DFT results

Within r2SCAN meta-GGA, GdPt2Si2 in I4/mmm is found to have a conventional cell volume of 172.8 Å³ and a number of atoms in the cell of 10.

Ag5CuSn2 in Pmm2 was studied in SevenNet-l3i5 (machine-learned potential), where its unit-cell volume equals 149.9 Å³ and its number of atoms in the cell equals 8.